Computed values

CeFeGe3 in I4mm was studied in r²SCAN, where its unit cell volume (10 atoms) equals 185.7 Å³ and its volume per atom equals 18.57 Å³.

Within MS-PBEl, Zr5Ta3C4 in Cm is found to have a cell volume V (Z = 2) of 379.8 Å³.

Within PET-OMAD-S (machine-learned potential), AuGaSTe in R3m is found to have a volume of the unit cell (hexagonal axes) of 302.3 Å³, a number of atoms in the cell of 12 and a volume per atom of 25.19 Å³.

Within r²SCAN, SnAs2 in Pa-3 is found to have a unit cell volume of 290.3 Å³ and a number of atoms in the cell of 12.

Zn8P2SeS3Br2 in P1 was studied in HSE06, where its unit-cell volume (16 atoms) equals 356.2 Å³.

Ca2Au7Ga2 in C2/m was studied in r²SCAN, where its cell volume equals 452.8 Å³, its number of atoms in the cell equals 22 and its volume per atom equals 20.58 Å³.

NaCl-type rubidium iodide was studied in BLYP, where its volume of the unit cell (Z = 4) equals 449.4 Å³.

HgTe in F-43m was studied in r²SCAN, where its unit cell volume (8 atoms) equals 283.9 Å³.

Ca(H2PO4)2·H2O in P-1 was studied in r2SCAN+rVV10, where its cell volume (36 atoms) equals 366.5 Å³.

Within r²SCAN, Be2AlO2N in Cmc21 is found to have a cell volume V (Z = 4) of 191.8 Å³.

chalcopyrite silver indium sulfide in I-42d was studied in SevenNet-l3i5 (machine-learned potential), where its unit cell volume (16 atoms) equals 404.7 Å³.

Within PBEsol, molybdenum diselenide in P4_2/mnm is found to have a volume of the conventional unit cell of 124.6 Å³ and a number of atoms in the cell of 6.

Within r2SCAN+SOC, Sr2Pt3LiSb4 in P-4m2 is found to have a cell volume (Z = 1) of 235.3 Å³.

Within HISS, Ta3Nb3Ru2 in I4mm is found to have a unit cell volume of 266.7 Å³, a number of formula units Z of 2 and a volume per atom of 16.67 Å³.

Sr3In2O6 in R-3c was studied in r²SCAN, where its unit cell volume (hexagonal axes, Z = 6) equals 977.5 Å³.

Within MS-B86bl, W2ZnSe4 in Fd-3m is found to have a unit cell volume (Z = 8) of 1170 Å³.